r2SCAN meta-GGA predicts that Rb [Fddd] has an absorptive part of the interband relative permittivity at 3 eV of 0.14 and an absorptive part of the interband relative permittivity at 5 eV of 0.19.
r2SCAN meta-GGA gives Cu5Ga6 [Immm] an absorptive part of the interband relative permittivity at 0.5 eV of 95, an absorptive part of the interband relative permittivity at 0.75 eV of 61, an absorptive part of the interband relative permittivity at 1 eV of 49, an absorptive part of the interband relative permittivity at 1.25 eV of 56, an absorptive part of the interband relative permittivity at 1.5 eV of 49 and an absorptive part of the interband relative permittivity at 2 eV of 29.
r2SCAN meta-GGA gives Pd2GeSb [Pmc21, #26] an absorptive part of the interband relative permittivity at 3 eV of 12 and an absorptive part of the interband relative permittivity at 5 eV of 7.9.
r2SCAN+rVV10 gives KRuP [P4/nmm] an absorptive part of the interband relative permittivity at 3 eV of 6.7 and an absorptive part of the interband relative permittivity at 5 eV of 3.5.
r2SCAN meta-GGA predicts that SrAgZn2 [Pmn21, #31] has an absorptive part of the interband relative permittivity at 3 eV of 5.0 and an absorptive part of the interband relative permittivity at 5 eV of 3.2.
r2SCAN meta-GGA predicts that SrMg3Sn2 [C2/m, #12] has an absorptive part of the interband relative permittivity at 0.5 eV of 18, an absorptive part of the interband relative permittivity at 0.75 eV of 18, an absorptive part of the interband relative permittivity at 1 eV of 16, an absorptive part of the interband relative permittivity at 1.25 eV of 18, an absorptive part of the interband relative permittivity at 1.5 eV of 22 and an absorptive part of the interband relative permittivity at 2 eV of 28.
r2SCAN meta-GGA gives Sc5Zn4Ga [P4/mmm, #123] an absorptive part of the interband relative permittivity at 0.5 eV of 10, an absorptive part of the interband relative permittivity at 0.75 eV of 4.0, an absorptive part of the interband relative permittivity at 1 eV of 7.4, an absorptive part of the interband relative permittivity at 1.25 eV of 20, an absorptive part of the interband relative permittivity at 1.5 eV of 26 and an absorptive part of the interband relative permittivity at 2 eV of 20.
r2SCAN meta-GGA gives Zr3PdPt2In2Ga [Amm2, #38] an absorptive part of the interband relative permittivity at 0.5 eV of 10, an absorptive part of the interband relative permittivity at 0.75 eV of 21, an absorptive part of the interband relative permittivity at 1 eV of 33, an absorptive part of the interband relative permittivity at 1.25 eV of 24, an absorptive part of the interband relative permittivity at 1.5 eV of 23 and an absorptive part of the interband relative permittivity at 2 eV of 32.